DFT results

formula	space group	case	theory	result	measured
Tl2CeSb2S6	C2/m	-	r²SCAN+rVV10 shifted to the HSE06 gap	long-wavelength refractive index 3.06; ion-clamped dielectric constant 9.35; real refractive index (589 nm) 3.84; Δn (long-wavelength limit) 0.267; birefringence at a wavelength of 589 nm 0.895; direct absorption onset at α = 1 μm⁻¹ 1.80 eV	-
Pt2B	P63/mmc	-	r²SCAN	⟨V_Bader⟩(Pt) 16.3 Å³; ⟨V_Bader⟩(B) 5.7 Å³	-
Zr3Ti3Au2	Pmm2	-	r²SCAN	ωp 2.45 eV; RMS Fermi velocity 2.16 ×10⁵ m/s; λ × ρ0 19.4 ×10⁻¹⁶ Ω m²; ωp,min 2.25 eV; ħω_p (max) 2.62 eV; resistivity × MFP along the best axis 17.5 ×10⁻¹⁶ Ω m²	-
Sc0.65Ga0.35TaO4	P2/c	random substitutional alloy	HSE	calculated energy band gap 5.41 eV	-
Hf2Ga2Al	Fdd2	-	r²SCAN	interband part of Im ε(ω) at a photon energy of 3 eV 15; interband part of Im ε(ω) at a photon energy of 5 eV 12	-
Ag(100) (Fm-3m) on a LiBr(100) (Fm-3m) substrate	-	-	r²SCAN+rVV10	shortest nearest-neighbor distance across the interface 2.98 angstrom; interface dipole barrier 0.542 eV	-
Fe3O2(PO4)2	P21/c	at 300 K	r²SCAN+U	frequency ω at which the normalized cumulative κL of 100 nm grains reaches 50% 73 cm^-1; frequency ω at which the normalized cumulative κL of 100 nm grains reaches 90% 220 cm^-1	-
Ca3Pd6Sn5	Pmmn	-	r²SCAN	DOS at the Fermi level 0.43 per eV per atom	-
Be2C	P63/mmc	-	r²SCANh	calculated smallest direct gap 3.14 eV; volumetric mass density 2.39 g/cm^3	Be2C (Fm-3m): density = 2.44 g/cm³ (X-ray)
FePt3Ni8	P2/m	neutral vacant Ni site (site 1 of 5), 24-atom cell, from the pure elements	GGA-PBEsol	defect formation enthalpy ΔHf 1.64 eV	-
SnGeO3	C2/c	-	r²SCAN shifted to the HSE06 gap	long-wavelength refractive index 2.07; ion-clamped dielectric constant 4.28; real refractive index (589 nm) 2.15; Δn (long-wavelength limit) 0.097; birefringence at a wavelength of 589 nm 0.112; direct absorption onset at α = 1 μm⁻¹ 3.34 eV	-
Hf3.714Nb1.286Te4	I4/m	random substitutional alloy	r²SCAN	formation energy from the elements -0.67 eV per atom	-